DFT (r2SCAN) run on Li2Ca3Mg4C6P5 (R3m, No. 160) finished: E_form = -0.74 eV atom⁻¹
r2SCAN+rVV10 run on SrTiO3(100) [Pm-3m]/BiOF(001) [P4/nmm] finished: W_sep = 1.55 J m-2, closest atomic contact across the interface = 2.06 angstrom, interface dipole Δ = 0.541 eV
r2SCAN+rVV10 run on Ba2SrNpS6 (P2_1/c, No. 14) finished: centre of gravity of the occupied S 3p states with respect to the top of the valence band = -1.44 eV
DFT (r2SCAN) run on AlGaSb2(001)/HfC interface finished: specific interfacial energy = 1.27 J m-2